Calculated properties

AMSET (on HSE06's bands) gives ZnGa2SiAs4 in #121 a photodiode electron mobility μ_n of 1543.9 cm²/Vs and a μ_p in the photodiode of 315.9 cm²/Vs.

AMSET (on r²SCAN's bands) predicts that Ba7SrBi4Al4O24 in #215 (wavelength: 580, thickness: 500, diameter: 5, bias: 0, gap: HSE06, bands: semilocal, shift: -0.04) (remark: with an input set by hand) has a photodiode electron mobility μ_n of 360.2 cm²/Vs and a μ_p in the photodiode of 9.0 cm²/Vs.

AMSET (on r²SCAN's bands) gives Ruddlesden-Popper barium orthostannate (wavelength: 193, thickness: 2000, diameter: 80, bias: 5, gap: HSE06, bands: semilocal) a photodiode electron mobility μ_n of 51.3 cm²/Vs and a μ_p in the photodiode of 3.7 cm²/Vs.